DFT results

r²SCAN run on SrCu3O4 (space group Cmmm) finished: effective electron mass in the a direction = 0.39 mₑ, electron effective mass me* along the b direction = 3.8 mₑ
r2SCAN+rVV10 run on CeAgH2Br8 (space group P-1) finished: electron effective mass me* along the b direction = 1.0 mₑ, electron effective mass along a direction 18° from [10−1] = 12 mₑ
r²SCAN run on Bi2InO4F (space group C2/m) finished: electron effective mass me* along the b direction = 0.38 mₑ, electron effective mass in a direction tilted 8 degrees from the c axis = 0.44 mₑ, electron effective mass at 8° from the normal to the bc plane = 1.2 mₑ
r2SCAN+rVV10 run on CsGd2Ag3Te5 (space group Cmcm) finished: effective electron mass in the a direction = 0.37 mₑ, electron effective mass me* along the b direction = 12 mₑ, electron effective mass me* along the c direction = 13 mₑ
r2SCAN+rVV10 run on C5H4CuNS (space group C2/c) finished: electron effective mass me* along the b direction = 8.6 mₑ, electron effective mass at 9° from the normal to the bc plane = 8.9 mₑ, electron effective mass in a direction tilted 9 degrees from the c axis = 16 mₑ
r²SCAN run on Rb2CdZn2O4 (space group C2/m) finished: electron effective mass me* along the b direction = 0.31 mₑ, effective electron mass in the a direction = 0.36 mₑ, effective electron mass along c* = 0.38 mₑ
r²SCAN run on La3PtGa5O14 (space group P321) finished: electron effective mass in the ab plane = 33 mₑ, electron effective mass me* along the c direction = 2.0 mₑ
r2SCAN+rVV10 run on Ba2As2Te5 (space group P21) finished: electron m* at 10° relative to the a axis = 0.25 mₑ, electron effective mass me* at 10° from the (001) normal = 0.80 mₑ, electron effective mass me* along the b direction = 2.4 mₑ
r2SCAN+rVV10 run on Rb3Pb2PuS6 (space group C2/m) finished: electron effective mass me* along the b direction = 48 mₑ
r²SCAN run on Rb2Bi(IO3)5 (space group Aem2) finished: effective electron mass in the a direction = 1.2 mₑ, electron effective mass me* along the c direction = 2.1 mₑ, electron effective mass me* along the b direction = 5.0 mₑ